Within r2SCAN+rVV10, a-GaInZnSiO$_{x}$ (Ga:In:Zn:Si = 61:15:13:11) (remark: a learned potential made the glass) is found to have a phonon entropy at room temperature of 2.36 k_B per atom and a vibrational zero-point energy of 72.6 meV atom⁻¹.

BaPtH4 (barium platinum hydride) (Immm, #71) was studied in r²SCAN, where its heat capacity C$_{v}$ at 50 K equals 34.2 J/(mol K), its heat capacity C$_{v}$ at 100 K equals 46.8 J/(mol K), its heat capacity C$_{v}$ at 200 K equals 62.4 J/(mol K), its heat capacity C$_{v}$ at 298 K equals 77.4 J/(mol K), its heat capacity C$_{v}$ at 600 K equals 108.6 J/(mol K) and its heat capacity C$_{v}$ at 1000 K equals 128.4 J/(mol K).

Within r2SCAN+rVV10, arsenic dioxide (AsO$_{2}$) (P$\bar{1}$, triclinic) is found to have an entropy of lattice vibrations at 50 K of 4.8 J/(mol K), an entropy of lattice vibrations at 100 K of 14.7 J/(mol K), an entropy of lattice vibrations at 200 K of 36.0 J/(mol K), an entropy of lattice vibrations at 298 K of 54.9 J/(mol K), an entropy of lattice vibrations at 600 K of 97.5 J/(mol K) and an entropy of lattice vibrations at 1000 K of 133.5 J/(mol K).

Within r²SCAN, CaMgGa (Pmmn, orthorhombic) is found to have an E$_{hull}$ of 0.0 meV atom⁻¹, a cohesive energy (E$_{coh}$) of 2.61 eV per atom, a density of states at the Fermi level of 0.41 per eV per atom, a Sommerfeld constant without mass enhancement of 2.88 mJ/(mol K²) and a density ρ of 3.02 g cm⁻³.

Zn2Ga3Al7 (P2/m) was studied in r²SCAN, where its E$_{hull}$ equals 114 meV atom⁻¹, its cohesive energy (E$_{coh}$) equals 2.94 eV per atom, its density of states at the Fermi level equals 0.33 per eV per atom, its Sommerfeld constant without mass enhancement equals 9.5 mJ/(mol K²) and its density ρ equals 4.41 g cm⁻³.

Sc$_{2}$In$_{4}$O$_{9}$ (P$\bar{3}$c1, trigonal) was studied in r²SCAN, where its entropy of lattice vibrations at 50 K equals 15 J/(mol K), its entropy of lattice vibrations at 100 K equals 64 J/(mol K), its entropy of lattice vibrations at 200 K equals 184 J/(mol K), its entropy of lattice vibrations at 298 K equals 291 J/(mol K), its entropy of lattice vibrations at 600 K equals 520 J/(mol K) and its entropy of lattice vibrations at 1000 K equals 704 J/(mol K).

Within r²SCAN, Ca2MnNi4Ge3 (P-4m2) is found to have an E$_{hull}$ of 40 meV atom⁻¹, a cohesive energy (E$_{coh}$) of 4.24 eV per atom, a density of states at the Fermi level of 0.50 per eV per atom, a Sommerfeld constant without mass enhancement of 11.8 mJ/(mol K²) and a density ρ of 6.05 g cm⁻³.

Within r²SCAN, CrB-type HfAl is found to have a heat capacity C$_{v}$ at 50 K of 13.4 J/(mol K), a heat capacity C$_{v}$ at 100 K of 27.6 J/(mol K), a heat capacity C$_{v}$ at 200 K of 41.0 J/(mol K), a heat capacity C$_{v}$ at 298 K of 45.4 J/(mol K), a heat capacity C$_{v}$ at 600 K of 48.6 J/(mol K) and a heat capacity C$_{v}$ at 1000 K of 49.4 J/(mol K).